Calculated properties

DFT (r2SCAN) run on Pr2Co15Ga2 in R-3m finished: volume of the conventional unit cell (hexagonal axes) = 759.2 Å³, number of atoms in the cell = 57, volume per atom = 13.32 Å³
DFT (r2SCAN) run on Nb12VSn3 in Pmmm finished: cell volume = 292.5 Å³, number of formula units Z = 1, volume per atom = 18.28 Å³
DFT (r2SCAN) run on TiNiOs in P6_3/mmc finished: volume of the conventional unit cell (Z = 2) = 78.96 Å³
DFT (LDA) run on VIr2Ga in Fm-3m finished: unit cell volume = 216.4 Å³, number of atoms in the cell = 16
PET-OMat-S (machine-learned potential) run on Ru4Pd2Ni2Si7Ge in Cm finished: volume of the unit cell = 441.7 Å³, number of formula units Z = 2
r2SCAN+rVV10 run on Na3PuHf2Te6 in C2/m finished: volume of the unit cell = 698.4 Å³, number of formula units Z = 2, volume per atom = 29.10 Å³
r2SCAN+rVV10 run on LiAuIn2 in Fm-3m finished: cell volume V = 305.8 Å³, number of atoms in the cell = 16
DFT (r2SCAN) run on Zr6CoBi2 in P-62m finished: unit cell volume = 198.5 Å³, number of formula units Z = 1, volume per atom = 22.05 Å³